Computed values

cadmium tin oxide (CdSn3O7) (space group No. 2) by HSE06 → cell volume V 274.8 Å³, number of formula units Z 2
thorium silicide (Th2Si) (space group No. 140) by r²SCAN → unit cell volume 327.2 Å³, number of atoms in the cell 12, volume per atom 27.27 Å³
MgBeGe2P4 (space group No. 82) by r²SCAN → volume of the conventional unit cell 315.1 Å³, number of atoms in the cell 16
Y4PdZn2Al intermetallic (space group No. 166) by PBEsol → conventional cell volume (hexagonal axes) 522.0 Å³, number of formula units Z 3